Computed values

When B on Al's site next to Li on Al's site in wurtzite AlN [P63mc] is calculated with r²SCAN (remark: the host may rearrange around B_Al–Li_Al(+1)), the E_bind for (B_{Al}–Li_{Al}) (q = +1) formed from B_{Al} (q = +1) + Li_{Al} (q = 0) (> 0 is attractive) is 0.62 eV.